Computed values

Compound & Symmetry & Theory & Result \\
\hline
Tl2LaAg2Te4 & C2/m, no. 12 & r²SCAN+rVV10 & cell volume (18 atoms) 559.1 Å³ \\
AgHgSCl & Pmma, no. 51 & hybrid DFT (HSE06) & conventional cell volume (16 atoms) 428.8 Å³; volume per atom 26.80 Å³ \\
Sn2GeN4 & P21/m, no. 11 & DFT (r2SCAN) & cell volume V (Z = 2) 212.4 Å³ \\
Fe6Al2N & P4/mmm, no. 123 & PET-OMat-S (machine-learned potential) & volume of the conventional unit cell 99.61 Å³; number of atoms in the cell 9 \\
ordered Sn0.5Ge0.1Si0.4 & Imm2, no. 44 & DFT (PBEsol) & cell volume (20 atoms) 542.8 Å³ \\
TaNb2BiO10 & Amm2, no. 38 & DFT (PBE) & cell volume 506.8 Å³; number of formula units Z 2 \\
LiSi6S & C2/m, no. 12 & r²SCAN+rVV10 & volume of the conventional unit cell (64 atoms) 1274 Å³ \\
CsRb2Au3P2 & R-3m, no. 166 & r²SCAN+rVV10 & conventional cell volume (hexagonal axes) 692.4 Å³; number of atoms in the cell 24; volume per atom 28.85 Å³ \\